Computed values

| Crystal | Symmetry | Case | Method | Result | experimental value |
|---|---|---|---|---|---|
| InAg3 | P-3m1, No. 164 | - | PBEsol | DOS near EF (about ±0.2 eV) 0.299 states/eV per atom; ⟨vF⟩ 10.70 10⁵ m/s; polarization-averaged intraband plasma energy 8.178 eV; free-carrier plasma energy in the ab plane 8.147 eV; c-axis Drude plasma frequency 8.239 eV; direction-averaged ρλ 9.576 10⁻¹⁶ Ω m² | - |
| ZnTe, doped with 10^19.8 cm⁻³ P, grown at 1000 °C with anion share 0.4 | - | - | r²SCAN | log10 hole carrier concentration (cm-3) 19.80; acceptor ionization energy 0.0447 eV; decimal logarithm of the compensation charge density in cm⁻³ 14.36; dopant supersaturation -0.262 eV | - |
| TiO5Se | Pnma, No. 62 | - | r2SCAN | mass density 3.29 g/cc; E_compound − E_competing phases 38 meV atom⁻¹; atomization energy per atom 4.79 eV atom⁻¹ | - |
| Cr3RbO8 | C2/m, No. 12 | - | r²SCAN+U | largest atomic magnetic moment 2.30 μB; spontaneous magnetization 0.00 T; min(E_non-FM) − EFM -7 meV per magnetic atom | - |
| Be4OsSi | F-43m, No. 216 | - | r2SCAN | volume per atom 9.0 Å3/atom | - |
| HfCs2P2 | Ibam, No. 72 | - | r²SCAN+rVV10 | εs 10.9 | - |
| CuAu-ordered Ga2PAs | P-4m2, No. 115 | biaxial ε∥ = +0.75%, (001) plane | PBE | theoretical lowest direct band-gap energy E_dir 1.034 eV | GaP0.5As0.5 (alloy, F-43m): smallest direct gap 2.04 eV (polycrystal, 1e+17 carriers per cm³, 300 K, electroreflectance) |
| Ir3SrSi2 | P6/mmm, No. 191 | - | r2SCAN | mass density 11.87 g/cc; atomization energy per atom 6.24 eV atom⁻¹; DOS at EF 0.32 per eV per atom | - |
| Li2GaAlO4 | Pc | - | MACE-MPA-0+D3(BJ) (machine-learned potential) | B0 96 GPa | - |
| HfSiC2 | P63mc, No. 186 | - | PET-OMAD-S (machine-learned potential) | lowest q = 0 optical phonon frequency ν_opt (minus sign if imaginary) 43.79 cm-1 | - |
| Ba2CuSi | P63/mmc | - | PBEsol with the coupling to phonons | Sommerfeld coefficient 13.68 mJ/(mol K²) | - |
| double perovskite AgRb2SbCl6 | - | - | r2SCAN | magnetization M 0.00 Bohr magnetons per atom | - |